KLiZnO2 in C2/m
functional: DFT-r2SCAN
strongest infrared line: 445 cm-1
strongest infrared line's intensity: 451 km/mol
total infrared intensity: 2040 km/mol
highest polar longitudinal frequency: 648 cm-1

La$_{4}$S$_{5}$Se in Immm
functional: r2SCAN+rVV10 and r2SCAN
strongest infrared line: 233 cm-1
strongest infrared line's intensity: 1603 km/mol
total infrared intensity: 5462 km/mol
highest polar longitudinal frequency: 325 cm-1

KNaTe in Pnma
functional: r2SCAN+rVV10 and r2SCAN
strongest infrared line: 107 cm-1
strongest infrared line's intensity: 59.7 km/mol
total infrared intensity: 306 km/mol
highest polar longitudinal frequency: 191 cm-1

BLaO$_{6}$W in P2$_{1}$
functional: DFT-r2SCAN
strongest infrared line: 1396 cm-1
strongest infrared line's intensity: 1428 km/mol
total infrared intensity: 8566 km/mol
highest polar longitudinal frequency: 1466 cm-1

Cu$_{2}$La$_{2}$O$_{2}$STe in P4mm
functional: DFT-r2SCAN
strongest infrared line: 300 cm-1
strongest infrared line's intensity: 2682 km/mol
total infrared intensity: 5657 km/mol
highest polar longitudinal frequency: 536 cm-1

AgErO$_{8}$W$_{2}$ in C2/m
functional: DFT-r2SCAN
strongest infrared line: 576 cm-1
strongest infrared line's intensity: 2076 km/mol
total infrared intensity: 10384 km/mol
highest polar longitudinal frequency: 962 cm-1

CaVSeO6 in P-31c
functional: r2SCAN and HSE06
strongest infrared line: 333 cm-1
strongest infrared line's intensity: 1892 km/mol
total infrared intensity: 7035 km/mol
highest polar longitudinal frequency: 763 cm-1

Ag$_{2}$S$_{6}$Sc$_{2}$Sn in C2/m
functional: DFT-r2SCAN
strongest infrared line: 206 cm-1
strongest infrared line's intensity: 2091 km/mol
total infrared intensity: 5916 km/mol
highest polar longitudinal frequency: 364 cm-1